Formula & Symmetry & Theory & Remark & Result \\
\hline
RuCoMnNi & Pmmm & r2SCAN & another spin order may be lower & total spin moment per formula unit 6.62 μB \\
LiSmTe$_2$ & R$\bar{3}$m & r2SCAN & doubtful: the cell isn't fully relaxed; other calculations of this phase find no net moment & net moment per formula unit 5.08 μB \\
Hg3SeS2 & C2 & r2SCAN+rVV10 & - & magnetic moment 0.00 μB/formula unit \\
TlTe$_2$ & P4/mmm & r2SCAN+rVV10 & - & total spin moment per formula unit 0.00 μB \\